Simulation summary

r²SCAN run on As1 F12 Na2 Sb1 in R-3 finished: ion-clamped dielectric constant = 1.86, lowest zone-centre optical mode frequency = 62 cm⁻¹, top of the phonon spectrum at Γ with the LO–TO correction applied = 741 cm⁻¹
PBE run on B4 C4 Nb7 in Immm finished: density = 7.48 g/cc, energy relative to competing phases = -13 meV atom⁻¹, cohesive energy = 7.71 eV/atom, DOS(E_F) = 0.21 per eV per atom
r²SCAN run on Cs1 I2 K1 in Fm-3m finished: r2SCAN-calculated ε_inf = 3.16
PBEsol run on Cu1 Ru1 Ta2 in P4mm finished: ρ × λ (directional average) = 14.50 10⁻¹⁶ Ω m², basal-plane ρλ = 13.21 10⁻¹⁶ Ω m², out-of-plane (c-axis) ρλ product = 18.02 10⁻¹⁶ Ω m², Poisson's ratio (Voigt–Reuss–Hill average) = 0.328, polycrystalline longitudinal sound velocity = 4.979 km s⁻¹, polycrystalline shear wave velocity = 2.520 km s⁻¹